First-principles data

Formula	Symmetry	Theory	Conventional cell volume (6 atoms) [Å³]	Volume per atom [Å³]
trigonal ScPd2InGa2	P-3m1, no. 164	PET-OMat-S (machine-learned potential)	107.2	17.86